Calculated properties

Crystal, Symmetry, Functional, Result
bcc barium, -, revPBE, cell volume (2 atoms) 134.1 Å³
monoclinic Eu₄B₄O₁₁F₂, C2/c, r2SCAN meta-GGA, cell volume 881.2 Å³; number of formula units Z 4